DFT results

monoclinic GaTe in C2/m
functional: DFT-r2SCAN
conventional cell volume: 771.6 Å³
number of atoms in the cell: 24

In2Ga3AlP6 in Pmm2, No. 25
functional: DFT-PBEsol
conventional cell volume: 261.9 Å³
number of atoms in the cell: 12

MnCu4In in P63mc
functional: DFT-r2SCAN
conventional cell volume: 164.6 Å³
number of atoms in the cell: 12

RbBrF in I4/mmm, No. 139
functional: DFT-HSE06
conventional cell volume: 331.3 Å³
number of formula units Z: 4
volume per atom: 27.61 Å³